r2SCAN+rVV10 predicts that non-crystalline HfAlSiZrOx (Hf:Al:Si:Zr = 62:22:8:8) (remark: a learned potential made the glass; this method failed its lab check; its conductivities tend to be low) has a Allen-Feldman thermal conductivity (600 K) of 0.958 W/(m K).

DFT (r2SCAN) gives Li2MnSiS4 in I-4 a volume of 20.0 Å³/atom.